{"compound": "La5Mg3", "space_group": "No. 65", "method": "DFT (r2SCAN)", "energy above the hull (EAH) [meV per atom]": 63, "energy of cohesion [eV per atom]": 3.14, "DOS(EF) [per eV per atom]": 1.24, "unrenormalised electronic heat capacity coefficient [mJ/(mol K²)]": 23.44, "D_calc [g cm⁻³]": 4.79}
{"compound": "La3AgAu2", "space_group": "P4/mmm", "method": "DFT (r2SCAN)", "energy above the hull (EAH) [meV per atom]": 44, "energy of cohesion [eV per atom]": 4.23, "DOS(EF) [per eV per atom]": 0.76, "unrenormalised electronic heat capacity coefficient [mJ/(mol K²)]": 10.74, "D_calc [g cm⁻³]": 9.36, "heat of formation with spin-orbit effects included [eV per atom]": -0.661}
{"compound": "Ti4C2SbTe", "space_group": "No. 187", "method": "DFT (r2SCAN)", "energy above the hull (EAH) [meV per atom]": 63, "energy of cohesion [eV per atom]": 5.64, "DOS(EF) [per eV per atom]": 0.51, "unrenormalised electronic heat capacity coefficient [mJ/(mol K²)]": 9.68, "D_calc [g cm⁻³]": 6.42, "heat of formation with spin-orbit effects included [eV per atom]": -0.793}
{"compound": "YTi2In4", "space_group": "No. 139", "method": "DFT (r2SCAN)", "energy above the hull (EAH) [meV per atom]": 11, "energy of cohesion [eV per atom]": 3.69, "DOS(EF) [per eV per atom]": 0.53, "unrenormalised electronic heat capacity coefficient [mJ/(mol K²)]": 8.82, "D_calc [g cm⁻³]": 6.96}